DFT results

formula & symmetry & functional & unit cell volume (32 atoms) [Å³] & volume per atom [Å³] \\
\hline
Ba₃Sr₁₃ & Amm2, orthorhombic & r²SCAN & 1833 & 57.28 \\